Calculated properties

Formula & Symmetry & Case & Theory & Remark & ΔE$_f$ [eV/atom] & measured \\
\hline
Ga$_4$Se$_3$STe$_2$ & Cm, monoclinic & - & SevenNet-l3i5 (machine-learned potential) & - & -0.53 & - \\
AlCuMn$_2$ & Fm$\bar{3}$m, cubic & - & DFT-r2SCAN & - & -0.14 & - \\
La3Pd12Ga & P4/mmm & - & DFT-r2SCAN & - & -0.72 & - \\
Rh$_2$CaSrO$_2$ & Pmmm, orthorhombic & 2:2 superlattice & TM & doubtful: it includes the strain energy of another functional's geometry & -1.23 & - \\
BiAcK$_2$S$_4$ & P2/m, monoclinic & - & r²SCAN+rVV10 & - & -1.56 & - \\
Al$_3$Pt$_4$Sr$_2$ & Cmce, orthorhombic & - & DFT-r2SCAN & - & -1.00 & - \\
Mg$_3$P$_2$ (magnesium phosphide) & Ia$\bar{3}$, cubic & NM calculation & r²SCAN+rVV10 & - & -0.81 & Mg3P2 (cubic, Ia-3): formation enthalpy = -466 kJ/mol \\
In$_8$Sr & I4/mmm, tetragonal & - & DFT-r2SCAN & - & -0.18 & - \\
Fr$_2$Se$_3$ & Cmc2$_1$, orthorhombic & - & rMS-RPBEl & - & -0.80 & - \\
ZrMn$_2$Ge$_4$O$_{12}$ & P4/nbm, tetragonal & - & r²SCAN+U & - & -2.28 & - \\
TaNbW8Mo2 & P-1 & - & SevenNet-l3i5 (machine-learned potential) & - & -0.07 & - \\
InRb$_2$Br$_5$ & I4mm, tetragonal & - & r²SCAN+rVV10 & - & -1.50 & - \\
SbGaAlAs3 & C2221 & - & DFT-HSE06 & - & -0.13 & - \\
Sn$_2$Ga$_3$NiY$_3$ & P$\bar{6}$2m, hexagonal & - & DFT-r2SCAN & - & -0.67 & - \\
Mg4BAsSe4 & Pca21 & - & r²SCAN+rVV10 & - & -1.12 & - \\
Sr2Au6Sn & Fm-3m & - & MS1 & - & -0.57 & - \\
PbMg2CdTeSSe2 & P1 & - & DFT-PBEsol & - & -0.76 & - \\
La3ErO6 & R-3 & - & DFT-r2SCAN & - & -3.75 & - \\
UAgLi$_2$Cl$_8$ & P$\bar{1}$, triclinic & - & r²SCAN+U & - & -1.69 & - \\
Mo$_3$WS$_4$Se$_2$Te$_2$ & P3m1, trigonal & - & HSE06+D3(BJ) & - & -0.75 & - \\
Ge$_4$SnTe$_5$ & Immm, orthorhombic & - & rVV10 & doubtful: it includes the strain energy of another functional's geometry & -0.12 & - \\
Al$_3$MgCu$_2$PS$_5$ & R3m, rhombohedral & - & DFT-r2SCAN & - & -0.93 & - \\
PdTa$_2$Se$_6$ & C2/m, monoclinic & - & rev-vdW-DF2 & - & -0.68 & - \\
CaLiP & P63/mmc & - & RPA@r²SCAN & doubtful: it includes the strain energy of another functional's geometry & -1.14 & - \\
YCuS2 & P2/m & - & DFT-r2SCAN & - & -1.60 & - \\
Mg3Rh2Pt & P-3m1 & - & DFT-r2SCAN & - & -0.65 & - \\
MgHgCd$_2$Se$_4$ & Pmm2, orthorhombic & - & MS-B86bl & - & -0.65 & - \\
GaRuNbO6 & P-1 & - & DFT-r2SCAN & - & -2.07 & - \\
Sn$_6$AgPd & R$\bar{3}$, rhombohedral & - & DFT-PBEsol & - & -0.10 & - \\
Mg$_{18}$LuLiSe$_{16}$S$_4$ & P4/mmm, tetragonal & - & r²SCAN+rVV10 & - & -1.55 & - \\
W2HfSi2C5 & P3m1 & - & SevenNet-l3i5 (machine-learned potential) & - & 0.23 & - \\
Ti$_5$CuS$_{10}$ & P$\bar{1}$, triclinic & - & DFT-r2SCAN & - & -1.42 & - \\